DFT results

r2SCAN meta-GGA gives the (001) surface of Tm3Al2 (space group P42/mnm) (ending in Al over Tm) a work function of 3.36 eV.

r2SCAN meta-GGA gives antiperovskite InSc3N(100) surface (ScIn termination above Sc2N) a work function of 3.58 eV.

DFT (PBEsol) gives a (10-10) thin film of GaFe3 (about 13 Å thick, with Ti for the outermost Fe) (remark: doubtful) a work function of 4.28 eV.

r2SCAN meta-GGA predicts that Y2La2Ge2O(100) surface (space group I4/mmm) (9.1 Å film) has a work function of 3.01 eV.